DFT results

[DFT-r2SCAN] Ba2PbZrO6 in R-3: unit cell volume (hexagonal axes, Z = 3) = 456.9 Å³
[DFT-r2SCAN] Sr2Ag2ZrS5 in C2/m: unit cell volume (Z = 2) = 451.0 Å³
[PET-OMat-S (machine-learned potential)] hcp lutetium: unit cell volume = 59.02 Å³, number of atoms in the cell = 2
[DFT-HSE06] C4H7I2NS2 in Cc: unit cell volume (64 atoms) = 1176 Å³
[PET-OMat-S (machine-learned potential)] MnNi5Ga6 in Immm (remark: not the ground state): unit cell volume (24 atoms) = 298.3 Å³
[PET-OMAD-S (machine-learned potential)] TaRe in Pm-3m: unit cell volume = 31.84 Å³, number of atoms in the cell = 2
[DFT-r2SCAN] Pt2GaSn in Fdd2: unit cell volume (64 atoms) = 1182 Å³, volume per atom = 18.47 Å³
[PET-OMAD-S (machine-learned potential)] RbBC in P63/mmc: unit cell volume (Z = 2) = 75.07 Å³
[revPBE+D3(BJ)] Cd2MgSeTe2 in P3m1: unit cell volume (Z = 1) = 187.9 Å³
[DFT (LDA)] RuCu2Ag in F-43m: unit cell volume (16 atoms) = 209.4 Å³, volume per atom = 13.09 Å³
[r2SCAN+rVV10] Hf2ZrPd3Zn6 in Imm2: unit cell volume = 376.4 Å³, number of atoms in the cell = 24
[r2SCAN+D4] boron nitride in Immm: unit cell volume = 166.1 Å³, number of formula units Z = 12